Simulation summary

r2SCAN+U shifted to the HSE06 gap predicts that melilite-type Ba2FeGe2O7 has a calculated excess of the optical onset over the energy gap of 1.41 eV, a direct-transition absorption onset at α = 10 × 10⁴ cm⁻¹ of 5.80 eV, a direct-transition absorption coefficient α(589 nm) of 0.00 per μm and an ideal solar conversion efficiency of a 0.5 micron thick PV cell without phonon-assisted absorption of 2.3 %.
r2SCAN+rVV10 shifted to the HSE06 gap predicts that defect chalcopyrite mercury selenogallate has a calculated excess of the optical onset over the energy gap of 0.04 eV, a direct-transition absorption onset at α = 10 × 10⁴ cm⁻¹ of 2.94 eV, a direct-transition absorption coefficient α(589 nm) of 2.4 per μm and an ideal solar conversion efficiency of a 0.5 micron thick PV cell without phonon-assisted absorption of 23.0 %.
r2SCAN shifted to the HSE06 gap gives Li7CoN4 (P42/nmc) a calculated excess of the optical onset over the energy gap of 0.25 eV, a direct-transition absorption onset at α = 10 × 10⁴ cm⁻¹ of 2.06 eV, a direct-transition absorption coefficient α(589 nm) of 17 per μm and an ideal solar conversion efficiency of a 0.5 micron thick PV cell without phonon-assisted absorption of 19.5 %.
r2SCAN+rVV10 shifted to the HSE06 gap gives orthorhombic dibismuth triselenide (Pnma) a calculated excess of the optical onset over the energy gap of 0.10 eV, a direct-transition absorption onset at α = 10 × 10⁴ cm⁻¹ of 1.94 eV, a direct-transition absorption coefficient α(589 nm) of 23 per μm and an ideal solar conversion efficiency of a 0.5 micron thick PV cell without phonon-assisted absorption of 28.2 %.
r2SCAN shifted to the HSE06 gap + spin-orbit coupling predicts that Rb3NbPoSe3 (R3m) has a calculated excess of the optical onset over the energy gap of 0.00 eV, a direct-transition absorption onset at α = 10 × 10⁴ cm⁻¹ of 2.46 eV, a direct-transition absorption coefficient α(589 nm) of 2.5 per μm and an ideal solar conversion efficiency of a 0.5 micron thick PV cell without phonon-assisted absorption of 21.5 %.
r2SCAN shifted to the HSE06 gap predicts that NbO2 (niobium(IV) oxide) (P21/c) has a calculated excess of the optical onset over the energy gap of 0.40 eV, a direct-transition absorption onset at α = 10 × 10⁴ cm⁻¹ of 1.74 eV, a direct-transition absorption coefficient α(589 nm) of 38 per μm and an ideal solar conversion efficiency of a 0.5 micron thick PV cell without phonon-assisted absorption of 20.9 %.
r2SCAN shifted to the HSE06 gap gives RuMo2S4 (P-1) a calculated excess of the optical onset over the energy gap of 0.01 eV, a direct-transition absorption onset at α = 10 × 10⁴ cm⁻¹ of 1.61 eV, a direct-transition absorption coefficient α(589 nm) of 30 per μm and an ideal solar conversion efficiency of a 0.5 micron thick PV cell without phonon-assisted absorption of 31.8 %.
r2SCAN+U+rVV10 shifted to the HSE06 gap predicts that ScCrI6 (P-31m) has a calculated excess of the optical onset over the energy gap of 0.24 eV, a direct-transition absorption onset at α = 10 × 10⁴ cm⁻¹ of 2.58 eV, a direct-transition absorption coefficient α(589 nm) of 0.42 per μm and an ideal solar conversion efficiency of a 0.5 micron thick PV cell without phonon-assisted absorption of 18.2 %.
r2SCAN+U shifted to the HSE06 gap predicts that Fe2ScTiO6 (R3) has a calculated excess of the optical onset over the energy gap of 1.02 eV, a direct-transition absorption onset at α = 10 × 10⁴ cm⁻¹ of 3.00 eV, a direct-transition absorption coefficient α(589 nm) of 0.00 per μm and an ideal solar conversion efficiency of a 0.5 micron thick PV cell without phonon-assisted absorption of 6.1 %.
r2SCAN shifted to the HSE06 gap + spin-orbit coupling gives Rb4YbI6 (R-3c) a calculated excess of the optical onset over the energy gap of 0.45 eV, a direct-transition absorption onset at α = 10 × 10⁴ cm⁻¹ of 6.85 eV, a direct-transition absorption coefficient α(589 nm) of 0.00 per μm and an ideal solar conversion efficiency of a 0.5 micron thick PV cell without phonon-assisted absorption of 4.8 %.
r2SCAN+U shifted to the HSE06 gap gives Rb2BiCo3F12 (C2/m) a calculated excess of the optical onset over the energy gap of 0.78 eV, a direct-transition absorption onset at α = 10 × 10⁴ cm⁻¹ of 2.88 eV, a direct-transition absorption coefficient α(589 nm) of 0.00 per μm and an ideal solar conversion efficiency of a 0.5 micron thick PV cell without phonon-assisted absorption of 9.5 %.
r2SCAN shifted to the HSE06 gap predicts that Ca3Ga2As4 (Pnnm) has a calculated excess of the optical onset over the energy gap of 0.12 eV, a direct-transition absorption onset at α = 10 × 10⁴ cm⁻¹ of 2.51 eV, a direct-transition absorption coefficient α(589 nm) of 6.5 per μm and an ideal solar conversion efficiency of a 0.5 micron thick PV cell without phonon-assisted absorption of 24.2 %.
r2SCAN+rVV10 shifted to the HSE06 gap gives C26H22Cu3N8O10 (P-1) a calculated excess of the optical onset over the energy gap of 0.25 eV, a direct-transition absorption onset at α = 10 × 10⁴ cm⁻¹ of 2.85 eV, a direct-transition absorption coefficient α(589 nm) of 0.00 per μm and an ideal solar conversion efficiency of a 0.5 micron thick PV cell without phonon-assisted absorption of 6.9 %.
r2SCAN+rVV10 shifted to the HSE06 gap gives K2NbBr4F2 (C2/m) a calculated excess of the optical onset over the energy gap of 0.46 eV, a direct-transition absorption onset at α = 10 × 10⁴ cm⁻¹ of 3.13 eV, a direct-transition absorption coefficient α(589 nm) of 0.00 per μm and an ideal solar conversion efficiency of a 0.5 micron thick PV cell without phonon-assisted absorption of 1.6 %.
r2SCAN+rVV10 shifted to the HSE06 gap gives CsCdPuS3 (Cmcm) a calculated excess of the optical onset over the energy gap of 0.57 eV, a direct-transition absorption onset at α = 10 × 10⁴ cm⁻¹ of 3.34 eV, a direct-transition absorption coefficient α(589 nm) of 0.00 per μm and an ideal solar conversion efficiency of a 0.5 micron thick PV cell without phonon-assisted absorption of 4.8 %.
r2SCAN+rVV10 shifted to the HSE06 gap predicts that SnS (P-1) has a calculated excess of the optical onset over the energy gap of 0.61 eV, a direct-transition absorption onset at α = 10 × 10⁴ cm⁻¹ of 2.03 eV, a direct-transition absorption coefficient α(589 nm) of 14 per μm and an ideal solar conversion efficiency of a 0.5 micron thick PV cell without phonon-assisted absorption of 15.9 %.
r2SCAN+rVV10 shifted to the HSE06 gap gives Tl3Mg2PaSe6 (C2/m) a calculated excess of the optical onset over the energy gap of 0.81 eV, a direct-transition absorption onset at α = 10 × 10⁴ cm⁻¹ of 2.88 eV, a direct-transition absorption coefficient α(589 nm) of 0.00 per μm and an ideal solar conversion efficiency of a 0.5 micron thick PV cell without phonon-assisted absorption of 8.5 %.
r2SCAN+U shifted to the HSE06 gap predicts that Co6OF11 (Amm2) has a calculated excess of the optical onset over the energy gap of 0.25 eV, a direct-transition absorption onset at α = 10 × 10⁴ cm⁻¹ of 2.93 eV, a direct-transition absorption coefficient α(589 nm) of 0.00 per μm and an ideal solar conversion efficiency of a 0.5 micron thick PV cell without phonon-assisted absorption of 11.0 %.
r2SCAN shifted to the HSE06 gap predicts that Cu2O3 (copper sesquioxide) (R-3c) has a calculated excess of the optical onset over the energy gap of 0.14 eV, a direct-transition absorption onset at α = 10 × 10⁴ cm⁻¹ of 2.24 eV, a direct-transition absorption coefficient α(589 nm) of 0.00 per μm and an ideal solar conversion efficiency of a 0.5 micron thick PV cell without phonon-assisted absorption of 16.7 %.
r2SCAN shifted to the HSE06 gap predicts that AgCu(SO4)2 (R-3) has a calculated excess of the optical onset over the energy gap of 0.01 eV, a direct-transition absorption onset at α = 10 × 10⁴ cm⁻¹ of 1.46 eV, a direct-transition absorption coefficient α(589 nm) of 28 per μm and an ideal solar conversion efficiency of a 0.5 micron thick PV cell without phonon-assisted absorption of 32.8 %.
r2SCAN+rVV10 shifted to the HSE06 gap predicts that InSnS3 (P-31m) has a calculated excess of the optical onset over the energy gap of 1.03 eV, a direct-transition absorption onset at α = 10 × 10⁴ cm⁻¹ of 2.29 eV, a direct-transition absorption coefficient α(589 nm) of 3.3 per μm and an ideal solar conversion efficiency of a 0.5 micron thick PV cell without phonon-assisted absorption of 9.2 %.
r2SCAN+U shifted to the HSE06 gap predicts that MgNi2O4 (Cm) has a calculated excess of the optical onset over the energy gap of 0.58 eV, a direct-transition absorption onset at α = 10 × 10⁴ cm⁻¹ of 1.91 eV, a direct-transition absorption coefficient α(589 nm) of 16 per μm and an ideal solar conversion efficiency of a 0.5 micron thick PV cell without phonon-assisted absorption of 16.3 %.
r2SCAN+U+rVV10 shifted to the HSE06 gap predicts that Tl3Mn2PdCl9 (P-3m1) has a calculated excess of the optical onset over the energy gap of 0.13 eV, a direct-transition absorption onset at α = 10 × 10⁴ cm⁻¹ of 2.85 eV, a direct-transition absorption coefficient α(589 nm) of 0.00 per μm and an ideal solar conversion efficiency of a 0.5 micron thick PV cell without phonon-assisted absorption of 13.9 %.
r2SCAN shifted to the HSE06 gap gives ZnIn2O4 (Pnma) a calculated excess of the optical onset over the energy gap of 0.71 eV, a direct-transition absorption onset at α = 10 × 10⁴ cm⁻¹ of 4.07 eV, a direct-transition absorption coefficient α(589 nm) of 0.00 per μm and an ideal solar conversion efficiency of a 0.5 micron thick PV cell without phonon-assisted absorption of 6.1 %.
r2SCAN shifted to the HSE06 gap predicts that Na2S5 (disodium pentasulfide) (Pba2) has a calculated excess of the optical onset over the energy gap of 0.17 eV, a direct-transition absorption coefficient α(589 nm) of 0.00 per μm and an ideal solar conversion efficiency of a 0.5 micron thick PV cell without phonon-assisted absorption of 8.0 %.
r2SCAN shifted to the HSE06 gap predicts that Sr4MnN4 (Pnma) has a calculated excess of the optical onset over the energy gap of 0.00 eV, a direct-transition absorption onset at α = 10 × 10⁴ cm⁻¹ of 2.93 eV, a direct-transition absorption coefficient α(589 nm) of 0.52 per μm and an ideal solar conversion efficiency of a 0.5 micron thick PV cell without phonon-assisted absorption of 21.3 %.
r2SCAN shifted to the HSE06 gap predicts that BaSiF (R-3m) has a calculated excess of the optical onset over the energy gap of 0.79 eV, a direct-transition absorption onset at α = 10 × 10⁴ cm⁻¹ of 1.61 eV, a direct-transition absorption coefficient α(589 nm) of 13 per μm and an ideal solar conversion efficiency of a 0.5 micron thick PV cell without phonon-assisted absorption of 5.9 %.
r2SCAN+rVV10 shifted to the HSE06 gap predicts that Ra2SbI (R-3m) has a calculated excess of the optical onset over the energy gap of 0.02 eV, a direct-transition absorption onset at α = 10 × 10⁴ cm⁻¹ of 2.21 eV, a direct-transition absorption coefficient α(589 nm) of 8.3 per μm and an ideal solar conversion efficiency of a 0.5 micron thick PV cell without phonon-assisted absorption of 28.5 %.
r2SCAN+rVV10 shifted to the HSE06 gap gives HgIn4Br4 (C2/m) a calculated excess of the optical onset over the energy gap of 0.04 eV and a direct-transition absorption onset at α = 10 × 10⁴ cm⁻¹ of 2.01 eV.
r2SCAN+rVV10 shifted to the HSE06 gap gives AgInTeS (I212121) a calculated excess of the optical onset over the energy gap of 0.04 eV, a direct-transition absorption onset at α = 10 × 10⁴ cm⁻¹ of 2.45 eV, a direct-transition absorption coefficient α(589 nm) of 6.4 per μm and an ideal solar conversion efficiency of a 0.5 micron thick PV cell without phonon-assisted absorption of 31.3 %.
r2SCAN+rVV10 shifted to the HSE06 gap predicts that LuSe2Br2 (P-1) has a calculated excess of the optical onset over the energy gap of 0.16 eV, a direct-transition absorption onset at α = 10 × 10⁴ cm⁻¹ of 2.17 eV, a direct-transition absorption coefficient α(589 nm) of 0.00 per μm and an ideal solar conversion efficiency of a 0.5 micron thick PV cell without phonon-assisted absorption of 13.9 %.
r2SCAN+rVV10 shifted to the HSE06 gap gives PrSm3S6 (P21/m) (remark: 4f levels left out) a calculated excess of the optical onset over the energy gap of 0.61 eV, a direct-transition absorption onset at α = 10 × 10⁴ cm⁻¹ of 3.63 eV, a direct-transition absorption coefficient α(589 nm) of 0.052 per μm and an ideal solar conversion efficiency of a 0.5 micron thick PV cell without phonon-assisted absorption of 10.9 %.